We ran r2SCAN meta-GGA on Ge1 O5 Pm2 (space group P21/c, #14) and found that its unit cell volume is 455.0 Å³ and its number of atoms in the cell is 32. When Cr1 Fe2 Ni9 (space group P4/mmm, #123) is calculated with SevenNet-l3i5 (machine-learned potential), the volume of the unit cell (Z = 1) is 133.1 Å³. When Fe1 V2 (space group P-3m1, #164) is calculated with PET-OMat-S (machine-learned potential), the unit cell volume is 72.95 Å³ and the number of atoms in the cell is 6. When Al1 Mn4 Pt15 (space group P4/mmm, #123) is calculated with r2SCAN meta-GGA, the unit cell volume is 297.8 Å³, the number of formula units Z is 1 and the volume per atom is 14.89 Å³. When Tb4 Te3 Tl1 (space group P2/c, #13) is calculated with r2SCAN+rVV10, the volume of the conventional unit cell is 472.0 Å³ and the number of atoms in the cell is 16. When SrC2 (space group Cmcm) is calculated with r2SCAN meta-GGA, the unit cell volume (Z = 4) is 199.8 Å³. When Co4 Fe1 Mn3 (space group Im-3m, #229) is calculated with PET-OMat-S (machine-learned potential), the unit-cell volume (16 atoms) is 186.3 Å³. We ran r2SCAN+D3(BJ) on As1 Cs2 H4 P1 (space group Imm2, #44) and found that its cell volume V (16 atoms) is 358.7 Å³. When Al1 F4 K1 (space group P4/mbm, #127) is calculated with r2SCAN meta-GGA, the volume of the unit cell (12 atoms) is 155.5 Å³. When F6 Na1 Ti1 Tl1 (space group F-43m, #216) is calculated with DFT (PBE), the unit-cell volume is 619.3 Å³ and the number of atoms in the cell is 36. We ran SG4 on Sr2ThAg2S5 (space group C2/m) and found that its unit cell volume (Z = 2) is 465.0 Å³. We ran r2SCAN meta-GGA on Au1 P1 Sn1 (space group Cc, #9) and found that its unit cell volume is 279.0 Å³, its number of atoms in the cell is 12 and its volume per atom is 23.25 Å³. We ran PET-OMat-S (machine-learned potential) on Pb4Zn3Te7 (space group R3m) and found that its volume of the unit cell (hexagonal axes, 42 atoms) is 1382 Å³ and its volume per atom is 32.91 Å³. We ran vdW-DF3-opt2 on I6 Pb5 S2 (space group C2/m, #12) and found that its volume of the unit cell is 925.3 Å³, its number of formula units Z is 2 and its volume per atom is 35.59 Å³. When S1 Se5 Sn3 (space group R3, #146) is calculated with PBE+D3(BJ), the volume of the unit cell (hexagonal axes) is 677.2 Å³ and the number of formula units Z is 3. When Al3 In2 Rh1 Y3 (space group P-62m, #189) is calculated with r2SCAN+SOC, the unit cell volume (Z = 1) is 196.2 Å³.